formula	symmetry	method	remark	result
orthorhombic cesium beryllium fluoride (CsBeF₃)	Pnma, #62	r²SCAN	-	total magnetic moment per formula unit 0.00 μB
Ge3O5(OH)2	C2	r2SCAN+rVV10	-	total spin moment 0.00 μB per formula unit
hexagonal rubidium lithium oxide (RbLiO)	P6₃/mmc, #194	HSE	-	magnetic moment 0.00 μB/formula unit
triclinic zinc ruthenium oxide (Zn₂Ru₂O₅)	P1̄, #2	r²SCAN	-	total magnetic moment 0.00 μB per formula unit
tetragonal MnV₂O₄	I4₁/amd, #141	r2SCAN+U+rVV10	-	total magnetic moment 1.00 μB per formula unit
NaEuHfWO6	F-43m	GGA-PBEsol	another spin order may be lower	net moment per formula unit 6.86 μB
monoclinic Na₃Cr₂SbO₆	C2/m, #12	r²SCAN	-	total magnetic moment per formula unit 0.00 μB
Rb8Ba6Lu6SnTe7O42	R-3	r²SCAN	-	magnetic moment 0.00 μB per formula unit
monoclinic TiVS₃Se	Pm, #6	HSE	another spin order may be lower	magnetic moment 1.19 μB per formula unit
orthorhombic MoO(PO₄)	Pnma, #62	r2SCAN+U	-	magnetic moment 0.00 μB/formula unit
tetragonal iron gallium telluride (FeGa₂Te₄)	P4̄2m, #111	PW91	-	total spin moment 0.00 μB/formula unit
trigonal lithium zirconium nitride (Li₁₇Zr₉N₁₇)	P3m1, #156	r²SCAN	-	net moment 0.00 μB/formula unit
LaTe2	C2/m	r²SCAN	-	total spin moment 0.00 μB/formula unit
cubic NaHg₄SbTe₃	P4̄3m, #215	r2SCAN+rVV10	-	net moment 0.00 μB per formula unit
monoclinic YSb₃Se₆	P2₁/c, #14	r2SCANh	-	net magnetic moment 0.00 μB/formula unit
tetragonal Mg₂Hg₈SeS₉	P4̄m2, #115	r2SCAN+rVV10	-	total magnetic moment 0.00 μB per formula unit
tetragonal Cr₃Mn₃In₂ intermetallic	P4̄m2, #115	r²SCAN	-	magnetic moment per formula unit 8.07 μB
monoclinic TlEu(CO₃)₂	C2/c, #15	r²SCAN	-	magnetic moment per formula unit 6.0 μB
La4Ni3O10	Cmce	vdW-DF3-opt2	in its own antiferromagnetic order	total magnetic moment 0.00 μB/formula unit
Zn2Ga3F13	R-3m	GGA-PBE	-	net magnetic moment 0.00 μB per formula unit
tetragonal nickel copper zinc nitride (Ni₅CuZn₂N)	P4/mmm, #123	r²SCAN	-	net moment per formula unit 0.00 μB
hexagonal yttrium platinum germanide (Y₂Pt₃Ge)	P6₃/mmc, #194	r²SCAN	-	net moment per formula unit 0.00 μB
tetragonal Sr₂FeCrAsO₃	P4/nmm, #129	r²SCAN	-	total magnetic moment 0.00 μB/formula unit
CoP2O7	P21	r2SCAN+U	-	total spin moment 0.00 μB per formula unit